Simulation summary

* La6Pd3ZnSn2 intermetallic [Amm2], H interstitial defect (H_i): r²SCAN binding energy of a single interstitial H atom 0.93 eV, effective volume of one added hydrogen atom 1.2 Å³, net spin moment change of the simulation cell after inserting one hydrogen atom 0.00 μ_B